Calculated properties

1. BaSi2P2 in P42mc: DFT-r2SCAN rms displacement at 298 K (Ba, c) 0.103 Å, rms displacement at 298 K (Ba, perpendicular to c) 0.110 Å, rms displacement at 298 K (Si, c) 0.081 Å, rms displacement at 298 K (Si, perpendicular to c) 0.082 Å, rms displacement at 298 K (P, c) 0.095 Å, rms displacement at 298 K (P, perpendicular to c) 0.084 Å